Simulation summary

SevenNet-l3i5 (machine-learned potential) predicts that rhombohedral B6 Ba2 Cd1 O12 in No. 148 has a unit cell volume (hexagonal axes) of 808.9 Å³ and a number of formula units Z of 3.
r2SCAN predicts that Tb3Rh7Si4 in C2/m has a cell volume V (28 atoms) of 452.8 Å³.
PBE predicts that hexagonal Cl3 Cs1 I1 Li3 in No. 190 has a cell volume V of 554.1 Å³ and a number of formula units Z of 2.
PET-MAD-S 1.6 (machine-learned potential) predicts that tetragonal C1 Ge3 Si12 in No. 119 has a unit cell volume of 611.4 Å³ and a number of atoms in the cell of 32.
PET-OMat-S (machine-learned potential) predicts that hexagonal Ir1 Ni1 Si1 in No. 189 has a cell volume (Z = 3) of 111.6 Å³ and a volume per atom of 12.40 Å³.
rev-vdW-DF2 predicts that WOBr2I2 in P1 has a unit-cell volume (Z = 2) of 344.7 Å³ and a volume per atom of 28.72 Å³.
LDA gives hexagonal Ge4 Mg1 Sr1 in No. 191 a volume of the unit cell (6 atoms) of 124.9 Å³.
rev-vdW-DF2 gives trigonal P1 S2 in No. 164 a cell volume (3 atoms) of 53.95 Å³.
SCAN+rVV10 gives Pd3Au in I4/mmm a unit cell volume of 121.6 Å³ and a number of atoms in the cell of 8.
r2SCAN gives monoclinic Mn2 Ni3 Pt3 in No. 8 (remark: not the ground state) a conventional cell volume of 215.9 Å³ and a number of atoms in the cell of 16.
PBEsol predicts that cubic Ag1 Sb1 Sn1 in No. 216 has a unit cell volume (12 atoms) of 305.1 Å³.
r2SCAN+U predicts that tetragonal Li1 Nb1 Ni1 O4 in No. 91 has a cell volume V (28 atoms) of 309.1 Å³.
PBE+D3(BJ) predicts that tetragonal Cl1 F1 Li2 in No. 123 has a unit cell volume of 50.65 Å³, a number of formula units Z of 1 and a volume per atom of 12.66 Å³.
r2SCAN gives orthorhombic Au4 Ba3 Sn4 in No. 71 a volume of the conventional unit cell (22 atoms) of 643.1 Å³ and a volume per atom of 29.23 Å³.
r2SCAN predicts that Ba2CeO4 in Pbam has a conventional cell volume (Z = 2) of 259.7 Å³ and a volume per atom of 18.55 Å³.
r2SCAN gives trigonal Ba2 Ir2 S5 in No. 143 a unit-cell volume of 1342 Å³, a number of atoms in the cell of 54 and a volume per atom of 24.86 Å³.